At the PBE+D3(BJ) level, As1 Ga2 P1 (P3m1, No. 156) shows a unit cell volume of 87.48 Å³, a number of formula units Z of 1 and a volume per atom of 21.87 Å³.

According to PET-OMAD-S (machine-learned potential), antifluorite potassium telluride has a volume of the unit cell (12 atoms) of 530.0 Å³.